DFT results

| formula | symmetry | case | theory | remark | result |
|---|---|---|---|---|---|
| L10 MnPt(001)/C49 ZrSi$_{2}$(010), lattice match 3 | - | - | r2SCAN+rVV10 | - | work of separation 3.34 J/m²; shortest distance across 2.44 Å; contact potential -1.12 eV |
| magnesium boronitride | #123 | +1.2% uniaxial strain along [110] | DFT-r2SCAN | - | mean transverse strain -0.338 % |
| a-(SnO$_{2}$)$_{0.8}$(ZrO$_{2}$)$_{0.147}$(In$_{2}$O$_{3}$)$_{0.053}$ | - | - | r2SCAN+rVV10 | a learned potential made the glass | density 6.419 g/cm³; Young's modulus 130.189 GPa; mean coordination of the cations 5.985; mean bond length 2.090 Å; formation energy -2.009 eV/atom |
| ScMn6Al6 | Imm2 | - | DFT-r2SCAN | - | elastic constant (C44) 78.3 GPa; elastic constant (C55) 70.2 GPa; elastic constant (C66) 69.8 GPa |